Simulation summary

Calculations on Al/Al(100) at −2% strain, 270 K and 0.05 ML/s with PBE barriers and bonds in kinetic Monte Carlo yield a log₁₀ of the surface density of islands in 1/cm² of 12.87 and a relative exposed seed area (1 ML deposited) of 8.56 %.